- Mo4SeTe7 [Cm]: r2SCAN+rVV10 lattice constant a 28.84 Å, lattice constant b 3.511 Å, lattice constant c 6.080 Å, density 7.483 g/cm³, mean distance to the nearest neighbour 2.674 Å, β of the conventional cell 102.1 °
- Ni3Pt [Pmmm], (010) surface, ending in half a plane of Ni over NiPt: r2SCAN tensile surface stress averaged over directions 1.5 N/m
- AlPSe$_{3}$S [P1], at 300 K: r2SCAN+rVV10 lattice thermal conductivity 4.6 W/(m K), isotopically pure lattice thermal conductivity 4.7 W/(m K), lattice thermal conductivity in 100 nm grains 3.0 W/(m K), lattice thermal diffusivity 3.1 mm²/s, isochoric heat capacity 1.46 MJ/(m³ K), heat capacity weighted anharmonic linewidth percent of frequency 0.95
- BaPt5Si12 [C2/m]: r2SCAN resistivity times mean free path along worst axis 193 ×10⁻¹⁶ Ω m²
- HgCdZn$_{2}$S$_{4}$ [P$\bar{4}$2m]: rev-vdW-DF2 mean electron effective mass 0.09 electron masses
- SnSr$_{2}$ [Pnma]: AMSET (on r2SCAN's bands) mobility of electrons in the cell 143.9 cm²/(V s), mobility of holes in the cell 41.9 cm²/(V s)
- C$_{11}$H$_{16}$N$_{2}$O$_{5}$S [P$\bar{1}$]: HSE06 calculated band gap 3.0 eV
- GaSiS$_{3}$ [P$\bar{3}$1m]: r2SCAN+rVV10 formation energy -0.7 eV per atom
- Cs2ThSnS4 [P2/m]: PBEsol (remark: without LO-TO splitting) highest zone-center phonon frequency 284 cm⁻¹
- Ag3Zn2Al6 [R-3m]: r2SCAN permittivity at 633 nm (ε1) -31, permittivity at 633 nm (ε2) 22
- US₄Cl [P1̄, #2]: r2SCAN+rVV10 nearest neighbours (S–S) 2.03 Å, nearest neighbours (U–S) 2.69 Å, nearest neighbours (U–Cl) 2.89 Å
- MoWTe$_{2}$Se$_{2}$ [P3m1]: r2SCAN+rVV10 electron density of states mass 1.3 m_e, effective density of conduction states at 300 K 3.6e+19 per cm³, distance to the next conduction band 0.23 eV, hole mass 0.89 m_e, hole density of states mass 1.4 m_e, effective density of valence states at 300 K 4.2e+19 per cm³
- scheelite strontium tungstate [I4$_{1}$/a], N-on-O substitution: HSE06 transition level above valence band (+3/+2) 0.93 eV, transition level below conduction band (+3/+2) 5.11 eV, transition level above valence band (+2/+1) 1.81 eV, transition level below conduction band (+2/+1) 4.24 eV, transition level above valence band (+1/0) 1.88 eV, transition level below conduction band (+1/0) 4.17 eV
- AgEuAs [P6$_{3}$/mmc]: HSE06 calculated gap of one spin 0.70 eV
- Mg$_{5}$AgSe$_{6}$ [C2/m]: r2SCAN permittivity at 633 nm (ε1) 3.6, permittivity at 633 nm (ε2) 0.91
- Mo$_{3}$Si in contact with Ge(001): r2SCAN with HSE06 band edges electron barrier 0.46 eV, hole barrier 0.19 eV